First-principles data

According to r2SCAN+U, Bi2Fe2Al2O9 (space group Pbam) has an enthalpy of formation of -2.15 eV atom⁻¹.